First-principles data

Within r2SCAN meta-GGA, SnPd4Ca2Ge3 [P-4m2] is found to have an elastic constant (C11) of 131 GPa, an elastic constant (C12) of 59.0 GPa, an elastic constant (C13) of 90.7 GPa, an elastic constant (C33) of 144 GPa, an elastic constant (C44) of 32.1 GPa and an elastic constant (C66) of 25.4 GPa.
Within r2SCAN meta-GGA, AlGa6 [P4/mmm] is found to have an elastic constant (C11) of 80.6 GPa, an elastic constant (C12) of 50.1 GPa, an elastic constant (C13) of 52.1 GPa, an elastic constant (C33) of 75.3 GPa, an elastic constant (C44) of 0.9 GPa and an elastic constant (C66) of 18.8 GPa.
Within r2SCAN meta-GGA, IrScB4 [Pbam] is found to have an elastic constant (C11) of 485 GPa, an elastic constant (C12) of 147 GPa, an elastic constant (C13) of 128 GPa, an elastic constant (C22) of 482 GPa, an elastic constant (C23) of 131 GPa and an elastic constant (C33) of 459 GPa.
Within r2SCAN meta-GGA, Fe2YbGe2 [I4/mmm] is found to have an elastic constant (C11) of 118 GPa, an elastic constant (C12) of 70.7 GPa, an elastic constant (C13) of 72.8 GPa, an elastic constant (C33) of 183 GPa, an elastic constant (C44) of 52.2 GPa and an elastic constant (C66) of 69.1 GPa.
Tutton salt Tl2Cu(SO4)2·6H2O was studied in r2SCAN meta-GGA, where its elastic constant (C46) equals 0.0 GPa.
MoVZnO4 [C2/c] was studied in r2SCAN+U, where its elastic constant (C11) equals 251 GPa, its elastic constant (C12) equals 151 GPa, its elastic constant (C13) equals 139 GPa, its elastic constant (C22) equals 265 GPa, its elastic constant (C23) equals 141 GPa and its elastic constant (C33) equals 234 GPa.
Within r2SCAN meta-GGA, NdPS4 [I41/acd] is found to have an elastic constant (C11) of 60.8 GPa, an elastic constant (C12) of 25.8 GPa, an elastic constant (C13) of 26.6 GPa, an elastic constant (C33) of 87.9 GPa, an elastic constant (C44) of 22.7 GPa and an elastic constant (C66) of 18.4 GPa.
Ga2Cu2ZrY [P-6m2] was studied in r2SCAN meta-GGA, where its elastic constant (C11) equals 215 GPa, its elastic constant (C12) equals 63.1 GPa, its elastic constant (C13) equals 63.7 GPa, its elastic constant (C33) equals 143 GPa and its elastic constant (C44) equals 63.9 GPa.
Ca2AgGe [Fm-3m] was studied in r2SCAN meta-GGA (remark: elastically unstable), where its elastic constant (C11) equals 45.8 GPa, its elastic constant (C12) equals 49.6 GPa and its elastic constant (C44) equals 36.3 GPa.
Within r2SCAN+rVV10, indium trichloride (InCl3) [C2/m] is found to have an elastic constant (C11) of 43.7 GPa, an elastic constant (C12) of 18.2 GPa, an elastic constant (C13) of 5.2 GPa, an elastic constant (C22) of 44.9 GPa, an elastic constant (C23) of 5.0 GPa and an elastic constant (C33) of 22.8 GPa.
KSb2PO12S2 [P-1] was studied in r2SCAN meta-GGA, where its elastic constant (C44) equals 18.7 GPa, its elastic constant (C55) equals 19.0 GPa, its elastic constant (C66) equals 17.6 GPa, its elastic constant (C14) equals 1.9 GPa, its elastic constant (C15) equals -0.2 GPa and its elastic constant (C16) equals 1.0 GPa.
Au2BaSiSe3S [P1] was studied in r2SCAN+rVV10, where its elastic constant (C44) equals 8.2 GPa, its elastic constant (C55) equals 16.0 GPa, its elastic constant (C66) equals 15.6 GPa, its elastic constant (C14) equals -6.9 GPa, its elastic constant (C15) equals 0.0 GPa and its elastic constant (C16) equals 0.4 GPa.
Within r2SCAN+rVV10, C12H12Ho2N2O16 [P-1] is found to have an elastic constant (C44) of 29.7 GPa, an elastic constant (C55) of 22.3 GPa, an elastic constant (C66) of 34.3 GPa, an elastic constant (C14) of 4.7 GPa, an elastic constant (C15) of -20.3 GPa and an elastic constant (C16) of -5.5 GPa.
AlB12C2 [Cm] was studied in r2SCAN and HSE06, where its elastic constant (C11) equals 499 GPa, its elastic constant (C12) equals 55.8 GPa, its elastic constant (C13) equals 93.6 GPa, its elastic constant (C22) equals 575 GPa, its elastic constant (C23) equals 100 GPa and its elastic constant (C33) equals 534 GPa.
Within r2SCAN+U, Ce(SO4)(OH) [P21/c] is found to have an elastic constant (C46) of 14.8 GPa.
Sc4CuZnAl2 [R-3m] was studied in r2SCAN meta-GGA, where its elastic constant (C11) equals 172 GPa, its elastic constant (C12) equals 49.9 GPa, its elastic constant (C13) equals 31.3 GPa, its elastic constant (C33) equals 191 GPa, its elastic constant (C44) equals 43.7 GPa and its elastic constant (C14) equals -24.4 GPa.
Within r2SCAN meta-GGA, CrCsP2S7 [C2] is found to have an elastic constant (C11) of 75.0 GPa, an elastic constant (C12) of 13.7 GPa, an elastic constant (C13) of 7.2 GPa, an elastic constant (C22) of 47.3 GPa, an elastic constant (C23) of 4.0 GPa and an elastic constant (C33) of 16.4 GPa.
Ga2Mg5Sr [Immm] was studied in r2SCAN meta-GGA, where its elastic constant (C44) equals 11.0 GPa, its elastic constant (C55) equals 37.4 GPa and its elastic constant (C66) equals 39.8 GPa.
Sc6AgAl5 [Cmmm] was studied in r2SCAN meta-GGA, where its elastic constant (C44) equals 85.2 GPa, its elastic constant (C55) equals 88.1 GPa and its elastic constant (C66) equals 10.3 GPa.
AuMgO2 [P-1] was studied in r2SCAN meta-GGA, where its elastic constant (C11) equals 162 GPa, its elastic constant (C12) equals 130 GPa, its elastic constant (C13) equals 109 GPa, its elastic constant (C22) equals 200 GPa, its elastic constant (C23) equals 102 GPa and its elastic constant (C33) equals 233 GPa.
Within r2SCAN meta-GGA, W2SnO8 [P2/c] is found to have an elastic constant (C44) of 63.0 GPa, an elastic constant (C55) of 60.6 GPa, an elastic constant (C66) of 58.6 GPa, an elastic constant (C15) of -16.1 GPa, an elastic constant (C25) of -3.4 GPa and an elastic constant (C35) of -11.0 GPa.
Zr2NbIr [P4/mmm] was studied in r2SCAN meta-GGA, where its elastic constant (C11) equals 183 GPa, its elastic constant (C12) equals 159 GPa, its elastic constant (C13) equals 142 GPa, its elastic constant (C33) equals 210 GPa, its elastic constant (C44) equals 43.9 GPa and its elastic constant (C66) equals 71.4 GPa.
Within r2SCAN meta-GGA, ZrHfBa2N4 [P4mm] is found to have an elastic constant (C11) of 168 GPa, an elastic constant (C12) of 121 GPa, an elastic constant (C13) of 73.5 GPa, an elastic constant (C33) of 137 GPa, an elastic constant (C44) of 36.0 GPa and an elastic constant (C66) of 106 GPa.
Within r2SCAN meta-GGA, Cu3ZnP4O14 [P21/c] is found to have an elastic constant (C46) of -9.6 GPa.
Within r2SCAN+U, Ba2MnO3 [C2/c] is found to have an elastic constant (C11) of 87.5 GPa, an elastic constant (C12) of 50.0 GPa, an elastic constant (C13) of 51.0 GPa, an elastic constant (C22) of 152 GPa, an elastic constant (C23) of 62.3 GPa and an elastic constant (C33) of 144 GPa.
C5H7N3 [P212121] was studied in r2SCAN+rVV10, where its elastic constant (C11) equals 22.2 GPa, its elastic constant (C12) equals 12.7 GPa, its elastic constant (C13) equals 11.4 GPa, its elastic constant (C22) equals 18.4 GPa, its elastic constant (C23) equals 9.6 GPa and its elastic constant (C33) equals 70.6 GPa.
Within r2SCAN meta-GGA, BeZnS2 [Cm] is found to have an elastic constant (C44) of 58.0 GPa, an elastic constant (C55) of 51.6 GPa, an elastic constant (C66) of 38.1 GPa, an elastic constant (C15) of 4.9 GPa, an elastic constant (C25) of 11.9 GPa and an elastic constant (C35) of -18.1 GPa.
In4Ni2LaCa [Amm2] was studied in r2SCAN meta-GGA, where its elastic constant (C44) equals 25.5 GPa, its elastic constant (C55) equals 34.7 GPa and its elastic constant (C66) equals 62.6 GPa.
Sc2TiO5 [Cmcm] was studied in r2SCAN meta-GGA, where its elastic constant (C11) equals 295 GPa, its elastic constant (C12) equals 140 GPa, its elastic constant (C13) equals 116 GPa, its elastic constant (C22) equals 293 GPa, its elastic constant (C23) equals 90.1 GPa and its elastic constant (C33) equals 304 GPa.
Sr3Ba2Si4 [P21/c] was studied in r2SCAN meta-GGA, where its elastic constant (C44) equals 27.8 GPa, its elastic constant (C55) equals 28.6 GPa, its elastic constant (C66) equals 29.9 GPa, its elastic constant (C15) equals -6.1 GPa, its elastic constant (C25) equals 1.8 GPa and its elastic constant (C35) equals -2.0 GPa.
caesium lithium molybdate (CsLiMoO4) [F-43m] was studied in r2SCAN meta-GGA, where its elastic constant (C11) equals 47.0 GPa, its elastic constant (C12) equals 31.4 GPa and its elastic constant (C44) equals 19.9 GPa.
Within r2SCAN meta-GGA, manganese monogermanide (MnGe) [C2/m] is found to have an elastic constant (C46) of -2.1 GPa.